Simulation summary

1. Sc3Ni2Ga in P4/mmm: TM electronic density of states near the Fermi level (within about 0.4 eV) 0.661 states/eV per atom